Simulation summary

[r2SCAN] La2PdGa10 [I4/mmm]: width of the hyperbolic region = 0.00 eV, average imaginary part of the interband relative permittivity (800–2500 nm) = 49
[r2SCAN] Pt2Ga [Pmma]: width of the hyperbolic region = 0.00 eV, average imaginary part of the interband relative permittivity (800–2500 nm) = 38